According to TPSS, magnesite (magnesium carbonate) (space group #167) ((0001)-plane biaxial strain: -0.5%) has an average electron effective mass of 1.19 mₑ.
According to rSCAN, zircon-type ScPO4 (space group I41/amd) (-0.5% biaxial strain in the (001) plane) (remark: doubtful) has an average electron effective mass of 2.55 mₑ.
According to r2SCAN+rVV10, 1T-hafnium disulphide has an average electron effective mass of 0.65 mₑ.
At the GGA-PBEsol level, ordered CdTe₀.₅S₀.₅ (space group #8) shows an average electron effective mass of 0.07 mₑ.